[PBE] Ca2LuNbO6 [P21/c]: E_form = -3.11 eV/atom
[SevenNet-l3i5 (machine-learned potential)] CoTe₂, free-standing 2D crystal (remark: doubtful: it includes the strain energy of another functional's geometry): E_form = -0.17 eV/atom
[r2SCANh] calcite LuBO3 [R-3c]: E_form = -3.35 eV/atom
[r2SCAN] KIr2B [P4/mmm]: E_form = 0.37 eV/atom
[r2SCAN] PbSeO₄ [Pmn2₁]: E_form = -1.01 eV/atom [lab value: PbSeO4 (P21/c): formation enthalpy -609.2 kJ/mol, or -1.052 eV/atom (298 K)]
[r2SCAN] Li3Cu3Nb2S8 [I213]: E_form = -1.00 eV/atom
[r2SCAN+rVV10] NdLaSiS [I4̄m2]: E_form = -1.62 eV/atom
[PW91] NbPt [P63/mmc]: E_form = -0.14 eV/atom
[r2SCAN+rVV10] BiIn₃Li [P4mm]: E_form = -0.15 eV/atom
[PBE] Al₂Zr₃C₄ [R3̄m]: E_form = -0.57 eV/atom
[r2SCAN] SnZnS₂ [Pnma]: E_form = -0.70 eV/atom
[r2SCAN] Bi₂O₅B [Cmc2₁]: E_form = -1.58 eV/atom